ZrSe3 [P21/m], (10-1) surface, ending in Se over 2 Se by r²SCAN+rVV10 → direction-averaged surface stress (tensile positive) 0.2 N/m